r²SCAN run on perovskite GdGaO3 (remark: without LO-TO splitting) finished: highest Γ-point phonon frequency = 672 1/cm
SevenNet-0 (machine-learned potential) run on Pb2Sn2S3Se in R-3m finished: min. optical phonon freq. at Γ (imag. as negative) = -52.75 1/cm
r²SCAN run on CsBiMo2O8 in P-3 finished: average on-site IFC (Cs) = 25 N/m, average on-site IFC (Bi) = 166 N/m, average on-site IFC (Mo) = 976 N/m, average on-site IFC (O) = 235 N/m
r²SCAN+rVV10 with HSE06 band edges run on InSiTe3 in P-31m, Sb atom occupying a Te lattice site, under the most favorable growth conditions for the defect finished: formation energy at the VBM for charge state +1 = 0.84 eV, formation energy at the VBM for charge state 0 = 1.05 eV, formation energy at the VBM for charge state -1 = 1.36 eV
r²SCAN+rVV10 shifted to the HSE06 gap run on Cs2Sr2BiAs in P4mm finished: long-wavelength refractive index = 2.51, ε_inf = 6.29, index of refraction n for 589 nm light = 3.18, optical anisotropy Δn in the long-wavelength limit = 0.027, Δn at 589 nm = 0.139, photon energy at which the direct absorption coefficient reaches 1 μm⁻¹ = 2.00 eV
r²SCAN+rVV10 run on CsHS3 in P2_1 finished: modulus of elasticity in shear = 6 GPa, elastic modulus (E) = 15 GPa
GGA-PBEsol run on Np in Im-3m finished: bulk modulus B = 205 GPa [experiment: Np (α, Pnma): bulk modulus = 118 GPa (298 K, high-pressure X-ray diffraction)]
r²SCAN run on NiPd2Zn in I4/mmm finished: ε1 at 633 nm = -5.3, imaginary part of the relative permittivity at 633 nm = 29
r²SCAN run on LiNbO3-type LiOsO3 in R3c, at 300 K finished: Λ_median of heat-carrying phonons = 60 nm, median speed of heat-carrying phonons = 3.4 km/s, median phonon scattering time for heat-carrying modes = 18 ps
r²SCAN run on Mo6AlSn in Pm-3 finished: E_form = -0.10 eV/atom
r²SCAN+D3(BJ) run on Pt3TeS5 in Cm, +3% uniaxial strain along [010], other dimensions held finished: min. optical phonon freq. at Γ (imag. as negative) = 57.76 1/cm
r²SCAN run on Co2ZnSi in Fm-3m finished: site-averaged Co spin moment (incl. induced contributions) = 0.49 μ_B
DFT-LDA run on ZrTiTe4 in P2/m finished: volume per atom = 27.0 Å3/atom
r²SCAN + spin-orbit coupling run on CoGa3 in P4_2/mnm, electrons in the conduction band (remark: The undoped crystal's own electrons and holes change the coefficient by 10 μV/K or more up to 10²¹ per cm³ at 300 K, up to 10²¹ at 600 K and up to 10²¹ at 900 K, and the second set's often at heavier doping and lower temperature too. Those values hang on the overlap, and on giving electrons and holes the same relaxation time) finished: Seebeck coefficient at 900 K and a carrier concentration of 1e+18 cm⁻³ = -31 μV/K, Seebeck coefficient at 900 K and a carrier concentration of 1e+19 cm⁻³ = -31 μV/K, Seebeck coefficient at 900 K and a carrier concentration of 1e+20 cm⁻³ = -31 μV/K, Seebeck coefficient at 900 K and a carrier concentration of 1e+21 cm⁻³ = -33 μV/K
r²SCAN run on CuCo4GaSe8 in F-43m finished: Ga 4p orbital occupancy per atom = 1.7, Se 4p orbital occupancy per atom = 4.5, VBM-referenced center of mass of the occupied Se 4p partial DOS = -3.73 eV
r²SCAN+rVV10 run on Ti5N2 in C2/c, (11-1) surface finished: γ_surf = 2.64 J/m^2